Computed values

Co$_{4}$AgPd [P4/mmm, No. 123] | EAM (force field) | volume of the conventional unit cell 77.64 Å³ | number of atoms in the cell 6
Ba$_{4}$PdP [P2/m, No. 10] | PBEsol | volume of the conventional unit cell (Z = 1) 275.6 Å³
Hg$_{2}$OF$_{2}$ [C2/m, No. 12] | HSE06 | volume of the conventional unit cell 329.0 Å³ | number of atoms in the cell 20
NbVIr$_{6}$ [P$\bar{6}$m2, No. 187] | HSE06 | volume of the conventional unit cell (8 atoms) 112.8 Å³
CsAgS [P6$_{3}$/mmc, No. 194] | HSE06 | volume of the conventional unit cell (Z = 2) 179.5 Å³ | volume per atom 29.92 Å³
Li$_{6}$Au$_{5}$Cd [Immm, No. 71] | r2SCAN | volume of the conventional unit cell (Z = 2) 362.9 Å³
dilithium trisulfide (Li$_{2}$S$_{3}$) [Cmc2$_{1}$, No. 36] | r2SCAN | volume of the conventional unit cell 377.8 Å³ | number of atoms in the cell 20
Nb3MoAl4 [I4mm] | r²SCAN+SOC | volume of the conventional unit cell 268.0 Å³ | number of atoms in the cell 16
C38-type manganese aluminum germanide | PBEsol | volume of the conventional unit cell (6 atoms) 86.22 Å³
TiCu$_{6}$Al [Pmm2, No. 25] | MACE-MPA-0 (machine-learned potential) | volume of the conventional unit cell 101.9 Å³ | number of formula units Z 1
Ag$_{3}$AsSe$_{4}$ [P$\bar{4}$3m, No. 215] | r2SCAN | volume of the conventional unit cell 209.1 Å³ | number of formula units Z 1
MgCd$_{2}$S$_{3}$ [I$\bar{4}$m2, No. 119] | PBEsol | volume of the conventional unit cell 288.1 Å³ | number of formula units Z 2 | volume per atom 24.01 Å³
La2ZrScGe2 [Immm] | r2SCAN | volume of the conventional unit cell (12 atoms) 309.1 Å³ | volume per atom 25.76 Å³
caesium iodate (CsIO$_{3}$) [Pm$\bar{3}$m, No. 221] | r²SCAN+rVV10 | volume of the conventional unit cell 77.80 Å³ | number of atoms in the cell 5
Rb$_{2}$HfI$_{5}$Cl [I4mm, No. 107] | SevenNet-0 (machine-learned potential) | volume of the conventional unit cell 795.6 Å³ | number of formula units Z 2 | volume per atom 44.20 Å³
Sr$_{2}$CaAl [P4mm, No. 99] | r2SCAN | volume of the conventional unit cell (Z = 1) 159.9 Å³
MnFe5In4 [P4/mmm] | PBEsol | volume of the conventional unit cell 145.2 Å³ | number of atoms in the cell 10
NaAuHfO$_{3}$ [Cm, No. 8] | r2SCAN | volume of the conventional unit cell (Z = 8) 670.6 Å³
BeZnSi$_{2}$P$_{4}$ [Fmm2, No. 42] | PBEsol | volume of the conventional unit cell 560.0 Å³ | number of formula units Z 4 | volume per atom 17.50 Å³
Pb$_{3}$Zn$_{3}$SeTe$_{5}$ [Cm, No. 8] | MACE-MPA-0 (machine-learned potential) (remark: doubtful: it relaxed to a cell whose proportions differ from the given one's by over 8%) | volume of the conventional unit cell 860.0 Å³ | number of atoms in the cell 24
Fe$_{3}$GaAl [R$\bar{3}$m, No. 166] | r2SCAN | volume of the conventional unit cell (hexagonal axes, 30 atoms) 409.8 Å³
NaPbF3 [R3c] | r2SCAN | volume of the conventional unit cell (hexagonal axes) 473.7 Å³ | number of atoms in the cell 30
Cu$_{5}$FCl$_{4}$ [I4/mmm, No. 139] | GFN1-xTB (tight binding) | volume of the conventional unit cell 338.3 Å³ | number of formula units Z 2
Ru$_{2}$B$_{3}$ [P6$_{3}$/mmc, No. 194] | r2SCAN | volume of the conventional unit cell 93.50 Å³ | number of formula units Z 2
Cu$_{3}$SbSe$_{3}$ [Pnma, No. 62] | PBE+D3 (remark: it relaxed far from the starting structure) | volume of the conventional unit cell (Z = 4) 539.3 Å³
zirconium(IV) telluride (ZrTe$_{2}$) [P$\bar{3}$m1, No. 164] | rVV10 | volume of the conventional unit cell 93.46 Å³ | number of formula units Z 1 | volume per atom 31.15 Å³
CsAgCuVTe$_{4}$ [Pna2$_{1}$, No. 33] | r²SCAN+rVV10 | volume of the conventional unit cell 1029 Å³ | number of formula units Z 4
ScMnFe [Cmcm, No. 63] | r2SCAN | volume of the conventional unit cell (24 atoms) 372.0 Å³ | volume per atom 15.50 Å³
SbTe2I [Pmma] | PET-MAD-S 1.6 (machine-learned potential) | volume of the conventional unit cell (8 atoms) 301.4 Å³ | volume per atom 37.68 Å³
V$_{6}$RhSi [Pm$\bar{3}$, No. 200] | rSCAN | volume of the conventional unit cell (8 atoms) 104.5 Å³
cubic barium difluoride [Fm$\bar{3}$m, No. 225] | PET-OMAD-S (machine-learned potential) | volume of the conventional unit cell (12 atoms) 233.4 Å³
CrHfCN [P4/mmm] | PBE | volume of the conventional unit cell 42.88 Å³ | number of atoms in the cell 4 | volume per atom 10.72 Å³